{"compound": "SnICl", "space_group": "Pmn21, no. 31", "method": "rev-vdW-DF2", "density [g/cm³]": 5.00, "energy above competing phases [meV/atom]": 28}
{"compound": "AcAlSi", "space_group": "Imma, no. 74", "method": "DFT-r2SCAN", "volume [Å³ per atom]": 25.4}
{"compound": "IrO2", "space_group": "P42/mnm", "system": "+1.2% biaxial strain in the (001) plane", "method": "DFT-PBEsol", "strain normal to the (001) plane [%]": -0.785}
{"compound": "Sr3BN3", "space_group": "P4/mmm, no. 123", "method": "r2SCAN+rVV10", "density [g/cm³]": 4.32, "energy above competing phases [meV/atom]": -52, "cohesive energy [eV/atom]": 4.95}
{"compound": "Li2MgSn", "space_group": "F-43m, no. 216", "method": "DFT-r2SCAN", "density [g/cm³]": 3.36, "energy above competing phases [meV/atom]": -3, "cohesive energy [eV/atom]": 2.43, "states at Fermi level [per eV per atom]": 0.03}
{"compound": "Li3CrI6", "space_group": "C2/m", "method": "r2SCAN+rVV10", "calculated band gap [eV]": 0.91}
{"compound": "MgPtSn", "space_group": "F-43m", "method": "DFT-PBEsol", "density [g/cm³]": 9.07, "states at Fermi level [per eV per atom]": 0.43}
{"compound": "ThCr2Si2-type BaRh2As2", "space_group": "I4/mmm", "method": "anisotropic Eliashberg theory in PBEsol", "superconducting temperature by anisotropic Eliashberg theory [K]": 1.0}